Computed values

| Compound | Space group | Method | Remark | Result |
|---|---|---|---|---|
| TaNiCo4 | F-43m | DFT-PBEsol | another spin order may be lower | net moment 3.87 μB/formula unit |
| BaThW4Si4C2 | P4/mmm | DFT (r2SCAN) | - | magnetic moment 0.00 μB per formula unit |